First-principles data

Q: What does PET-OMat-S (machine-learned potential) give for K4Au6S5 (space group P31m)?
A: The unit cell volume is 455.9 Å³ and the number of atoms in the cell is 15.

Q: What does r²SCAN give for Au₅Mg₄LiGe₅ (space group Imm2)?
A: The unit cell volume (Z = 2) is 584.7 Å³ and the volume per atom is 19.49 Å³.

Task: estimate the r2SCAN+rVV10 result for HfMoSe2Te2 (space group P-6m2).
Answer: volume of the conventional unit cell 150.6 Å³ and number of formula units Z 1

Task: estimate the PET-OMat-S (machine-learned potential) result for Na₂KBN₂ (space group I4/mmm).
Answer: volume of the conventional unit cell 187.9 Å³ and number of formula units Z 2

Task: estimate the PBEsol result for RuSrO₂S (space group P4/mmm).
Answer: unit-cell volume 75.20 Å³ and number of formula units Z 1

Task: estimate the r²SCAN result for Hf2PtZn (space group P4/mmm).
Answer: volume of the conventional unit cell 71.64 Å³, number of formula units Z 1 and volume per atom 17.91 Å³

Q: What does optB88-vdW give for MoWNb₂ (space group Cmm2)?
A: The cell volume V is 135.1 Å³ and the number of formula units Z is 2.

Q: What does SevenNet-0 (machine-learned potential) give for Au₂Cu₂AgCo₃ (space group R3m)?
A: The unit cell volume (hexagonal axes) is 341.9 Å³ and the number of atoms in the cell is 24.

Task: estimate the BEEF-vdW result for PbBeZn2Te4 (space group P3m1).
Answer: unit cell volume (8 atoms) 255.9 Å³ and volume per atom 31.99 Å³

Q: What does HSE06 give for TiTaIrNi5 (space group Pmm2)?
A: The cell volume is 97.56 Å³, the number of formula units Z is 1 and the volume per atom is 12.20 Å³.

Task: estimate the PBE result for Al₂Zn₂O₅ (space group P6₃/mmc).
Answer: unit cell volume 190.1 Å³ and number of formula units Z 2

Q: What does r2SCAN+U give for Ag2V2O7 (space group C2/c)?
A: The cell volume V is 681.1 Å³ and the number of atoms in the cell is 44.

Q: What does r2SCAN+U give for V₂IrO₅ (space group Pm)?
A: The volume of the conventional unit cell is 665.6 Å³ and the number of atoms in the cell is 64.

Task: estimate the PET-OMat-S (machine-learned potential) result for Ca2AuP (space group Cm).
Answer: unit cell volume (Z = 2) 219.6 Å³

Task: estimate the PBE result for Ga₆Fe₃Nb₂Hf (space group Immm).
Answer: volume of the unit cell (Z = 4) 724.8 Å³ and volume per atom 15.10 Å³

Q: What does LDA give for ordered MgTe₀.₂₅Se₀.₇₅ (space group R3m)?
A: The unit cell volume (hexagonal axes, 24 atoms) is 662.1 Å³.

Q: What does r²SCAN give for RhZnScO₄ (space group Imma)?
A: The unit cell volume is 317.1 Å³ and the number of atoms in the cell is 28.

Task: estimate the r²SCAN result for GdB (space group R3̄m).
Answer: unit-cell volume (hexagonal axes) 210.5 Å³, number of formula units Z 6 and volume per atom 17.54 Å³

Q: What does PBE give for Ga₃PAs₂ (space group Cm)?
A: The cell volume (Z = 4) is 545.9 Å³.

Task: estimate the PBEsol result for Mg₄OF₆ (space group P4₂/nmc).
Answer: cell volume 226.4 Å³ and number of formula units Z 2

Q: What does PBEsol give for AlV₅ (space group Cmmm)?
A: The conventional cell volume is 159.5 Å³ and the number of formula units Z is 2.

Task: estimate the r2SCAN+rVV10 result for Ba₇B₄Se₁₃ (space group C2/c).
Answer: cell volume V (Z = 4) 2759 Å³ and volume per atom 28.74 Å³

Q: What does AM05 give for AlB2-type VB2 (space group P6/mmm)?
A: The cell volume V is 22.97 Å³, the number of atoms in the cell is 3 and the volume per atom is 7.657 Å³.

Q: What does BEEF-vdW give for L12 Pt₃Y (space group Pm3̄m)?
A: The unit-cell volume (Z = 1) is 71.60 Å³.

Q: What does LDA give for HfTiSi (space group P4/nmm)?
A: The volume of the unit cell is 97.71 Å³, the number of atoms in the cell is 6 and the volume per atom is 16.28 Å³.

Task: estimate the r²SCAN result for Y3Zr4N8 (space group C2/m).
Answer: unit cell volume (Z = 2) 413.1 Å³

Task: estimate the MACE-MPA-0 (machine-learned potential) result for MnNi₃Lu₂Ge₄ (space group P4̄m2).
Answer: cell volume V 160.9 Å³, number of formula units Z 1 and volume per atom 16.09 Å³

Task: estimate the r2SCAN+U result for NiAg₃F₆ (space group P2₁/c).
Answer: unit cell volume 267.6 Å³ and number of formula units Z 2

Task: estimate the r²SCAN result for Mo₅Y (space group P2₁/m).
Answer: cell volume 1307 Å³ and number of atoms in the cell 72

Task: estimate the PET-MAD-S 1.6 (machine-learned potential) result for NaRbS (space group F4̄3m).
Answer: volume of the conventional unit cell (Z = 4) 386.4 Å³

Task: estimate the LDA result for VTiO₄ (space group Cmcm) (remark: doubtful).
Answer: unit cell volume (24 atoms) 274.5 Å³

Q: What does r2SCAN+rVV10 give for Al₄As₂Se₃ (space group Cmc2₁)?
A: The cell volume is 867.2 Å³ and the number of atoms in the cell is 36.